## YNb6Sn6 [Immm]
r²SCAN results
conventional cell volume (Z = 2): 555.9 Å³
volume per atom: 21.38 Å³

## B₂NP [Pmn2₁, orthorhombic]
r²SCAN results
conventional cell volume: 69.20 Å³
number of atoms in the cell: 8